CGeSi₁₄ [Pm] was studied in MACE-MPA-0 (machine-learned potential), where its unit-cell volume (Z = 1) equals 308.2 Å³.
As₂K₂PtSe₆ [P3̄] was studied in r2SCAN+rVV10, where its unit-cell volume equals 293.5 Å³, its number of formula units Z equals 1 and its volume per atom equals 26.68 Å³.
As₄Ca₃In₂ [Pnnm] was studied in PBEsol, where its unit-cell volume equals 452.1 Å³ and its number of formula units Z equals 2.
Ti2PbN [P63/mmc] was studied in OFR2, where its unit-cell volume equals 119.6 Å³ and its number of formula units Z equals 2.
Na₂Rb₂Se₄Ti [C222] was studied in PET-MAD-S 1.6+D3(BJ) (machine-learned potential), where its unit-cell volume (18 atoms) equals 583.8 Å³ and its volume per atom equals 32.43 Å³.
Within HSE06, Lu4Sn3GeO14 [R-3m] is found to have a unit-cell volume (hexagonal axes) of 795.7 Å³ and a number of atoms in the cell of 66.
Ga₆Sr [P4/mmm] was studied in HSEsol, where its unit-cell volume (7 atoms) equals 142.6 Å³.
SiTe₂Th₂ [P3̄m1] was studied in r2SCAN+rVV10, where its unit-cell volume equals 174.6 Å³, its number of formula units Z equals 1 and its volume per atom equals 34.92 Å³.
Within HSE06, BrClCs₂I₂Sn [C2/m] is found to have a unit-cell volume (Z = 2) of 640.1 Å³.
Within WC, BrClTl₂ [R3̄m] is found to have a unit-cell volume (hexagonal axes) of 403.1 Å³, a number of formula units Z of 3 and a volume per atom of 33.59 Å³.
Within r2SCAN, Cd₄PbS₃Se₂ [C2/m] is found to have a unit-cell volume of 451.9 Å³ and a number of formula units Z of 2.
Within r2SCAN, Sr2YRh4Sn3 [P-4m2] is found to have a unit-cell volume of 228.5 Å³ and a number of formula units Z of 1.
Within r2SCAN, ScNi [Pm-3m] is found to have a unit-cell volume (Z = 1) of 31.14 Å³.
O₈SiSn₃ [Immm] was studied in PBEsol, where its unit-cell volume equals 265.2 Å³, its number of formula units Z equals 2 and its volume per atom equals 11.05 Å³.
CuMg₂Pt₃Zn₆ [Imm2] was studied in r2SCAN+SOC, where its unit-cell volume equals 378.0 Å³ and its number of formula units Z equals 2.
Bi₃InS₆ [P2₁/m] was studied in optB86b-vdW, where its unit-cell volume (Z = 2) equals 509.8 Å³.
Within EAM (force field), CoFe₂Ni₂ [I4/mmm] is found to have a unit-cell volume (10 atoms) of 112.4 Å³ and a volume per atom of 11.24 Å³.
LaScSe₃ [Pnma] was studied in r2SCAN, where its unit-cell volume equals 494.0 Å³ and its number of formula units Z equals 4.
Within revPBE+D3, ReB₄ (rhenium tetraboride) [P6₃/mmc] is found to have a unit-cell volume of 78.20 Å³ and a number of formula units Z of 2.
Ni₂Pd₃ [C2/c] was studied in r2SCAN, where its unit-cell volume equals 269.2 Å³ and its number of formula units Z equals 4.
Within BEEF-vdW, ZnGeN₂ (zinc germanium nitride) [I4̄2d] is found to have a unit-cell volume (Z = 4) of 189.7 Å³ and a volume per atom of 11.86 Å³.
Within PBEsol, Cu₅Sn [P2/m] is found to have a unit-cell volume (Z = 1) of 77.83 Å³.
CdPd₃ [Pm3̄m] was studied in PBEsol, where its unit-cell volume equals 61.97 Å³, its number of atoms in the cell equals 4 and its volume per atom equals 15.49 Å³.
BiO₆Pb₂Ta [Amm2] was studied in LDA, where its unit-cell volume (20 atoms) equals 318.6 Å³.
Within PBEsol, face-centered cubic elemental silver is found to have a unit-cell volume (4 atoms) of 66.49 Å³.
Pb2GeTeSe2 [C2/m] was studied in OFR2, where its unit-cell volume (Z = 2) equals 331.5 Å³ and its volume per atom equals 27.62 Å³.
MnIrSn [F-43m] was studied in optB88-vdW, where its unit-cell volume (12 atoms) equals 231.6 Å³.
Within r2SCAN, AlS₄SrV [P4/nbm] is found to have a unit-cell volume of 338.0 Å³ and a number of atoms in the cell of 14.
Within PBE, alpha-gallium(III) nitride is found to have a unit-cell volume of 47.06 Å³, a number of atoms in the cell of 4 and a volume per atom of 11.77 Å³.
Within r2SCAN, Ba₇Bi₈O₂₄ [Pm3̄m] is found to have a unit-cell volume (Z = 1) of 646.2 Å³.
Rh4Zn3Bi [I4/mmm] was studied in r2SCAN+SOC, where its unit-cell volume equals 233.7 Å³, its number of atoms in the cell equals 16 and its volume per atom equals 14.61 Å³.
Within r2SCAN+SOC, Rh₃SiY₂ [R3̄m] is found to have a unit-cell volume (hexagonal axes) of 309.7 Å³, a number of atoms in the cell of 18 and a volume per atom of 17.20 Å³.